SrZn₂Ga₂ (I4/mmm) was studied in r2SCAN, where its energy above hull equals 38 meV/atom, its cohesive energy equals 2.46 eV/atom, its states at Fermi level equals 0.35 per eV per atom, its unenhanced Sommerfeld coefficient equals 4.20 mJ/(mol K²) and its density equals 5.89 g/cm³. Al₂O₃–SiO₂ glass (66.7 mol% Al₂O₃, 33.3 mol% SiO₂) was studied in r²SCAN+rVV10 (remark: a learned potential made the glass), where its vibrational entropy at 300 K equals 1.58 k_B per atom and its zero-point energy equals 94.4 meV/atom. Within PBEsol, delafossite CuInO₂ (R3̄m) is found to have a heat capacity at constant pressure at 300 K of 80.84 J/(mol K) and an entropy at 298.15 K of 97.72 J/(mol K). When Zr6CoAl2 (P-62m) is measured, the density is 6.08 g/cm³ (β1-K2UF6 type, X-ray density, X-ray powder diffraction). Within r2SCAN, Zr₆CoAl₂ (P6̄2m) is found to have an energy above hull of 9 meV/atom, a cohesive energy of 5.45 eV/atom, a states at Fermi level of 0.99 per eV per atom, an unenhanced Sommerfeld coefficient of 21.06 mJ/(mol K²) and a density of 6.04 g/cm³. Within PBEsol+DMFT, LuCoGe₃ (I4mm) is found to have an electronic heat capacity coefficient γ of 3.750 mJ/(mol K²). Sc₆Cu₅ (Immm) was studied in r2SCAN, where its energy above hull equals 66 meV/atom, its cohesive energy equals 4.15 eV/atom, its states at Fermi level equals 0.66 per eV per atom, its unenhanced Sommerfeld coefficient equals 17.1 mJ/(mol K²) and its density equals 4.90 g/cm³. Within r2SCAN, SrAu₄Te (F4̄3m) is found to have an energy above hull of 170 meV/atom, a cohesive energy of 3.47 eV/atom, a states at Fermi level of 0.005 per eV per atom, an unenhanced Sommerfeld coefficient of 0.072 mJ/(mol K²), a density of 12.64 g/cm³ and a formation energy with spin-orbit coupling of -0.503 eV/atom. Within r2SCAN, CrNi7As2Te2 (I4/mmm) is found to have an energy above hull of 125 meV/atom, a cohesive energy of 3.98 eV/atom, a states at Fermi level of 0.92 per eV per atom, an unenhanced Sommerfeld coefficient of 25.9 mJ/(mol K²), a density of 7.87 g/cm³ and a formation energy with spin-orbit coupling of -0.113 eV/atom. Within r²SCAN+rVV10, CaIn₈Bi₆ (R3̄) is found to have an energy above hull of 69 meV/atom, a cohesive energy of 2.67 eV/atom, a states at Fermi level of 0.40 per eV per atom, an unenhanced Sommerfeld coefficient of 14.2 mJ/(mol K²), a density of 7.62 g/cm³ and a formation energy with spin-orbit coupling of -0.074 eV/atom. Within PBEsol+DMFT, corundum-type V2O3 (R-3c) (+1% biaxial strain in the (11-20) plane, other dimensions held) is found to have an electronic heat capacity coefficient γ of 85.75 mJ/(mol K²). Ba₆IrF (R3̄) was studied in r2SCAN, where its energy above hull equals 105 meV/atom, its cohesive energy equals 3.36 eV/atom, its states at Fermi level equals 0.52 per eV per atom, its unenhanced Sommerfeld coefficient equals 9.76 mJ/(mol K²), its density equals 4.69 g/cm³ and its formation energy with spin-orbit coupling equals -0.816 eV/atom. Within r2SCAN, Ba₃Au₂Sn₇ (Cmmm) is found to have an energy above hull of 83 meV/atom, a cohesive energy of 3.53 eV/atom, a states at Fermi level of 0.42 per eV per atom, an unenhanced Sommerfeld coefficient of 11.9 mJ/(mol K²), a density of 7.56 g/cm³ and a formation energy with spin-orbit coupling of -0.555 eV/atom. In the lab, ZnO (wurtzite, P63mc) shows a heat capacity of 40.2 J/(mol K) (298 K). ZnO (F4̄3m) was studied in r2SCAN, where its isochoric heat capacity (50 K) equals 8.0 J/(mol K), its isochoric heat capacity (100 K) equals 18.2 J/(mol K), its isochoric heat capacity (200 K) equals 32.2 J/(mol K), its isochoric heat capacity (298 K) equals 39.8 J/(mol K), its isochoric heat capacity (600 K) equals 47.0 J/(mol K) and its isochoric heat capacity (1000 K) equals 48.8 J/(mol K). Ba2GeSi2 (C2/m) was studied in r2SCAN, where its energy above hull equals 103 meV/atom, its cohesive energy equals 3.92 eV/atom, its states at Fermi level equals 0.39 per eV per atom, its unenhanced Sommerfeld coefficient equals 4.65 mJ/(mol K²) and its density equals 4.61 g/cm³. Within r²SCAN+U, harmonic, at constant volume, delafossite CuGaO₂ (R3̄m) is found to have a harmonic heat capacity at 298 K by r2SCAN+U of 76.8 J/(mol K). Within r2SCAN, RhCu₅ (R32) is found to have an energy above hull of 29 meV/atom, a cohesive energy of 4.12 eV/atom, a states at Fermi level of 0.43 per eV per atom, an unenhanced Sommerfeld coefficient of 6.06 mJ/(mol K²) and a density of 9.73 g/cm³.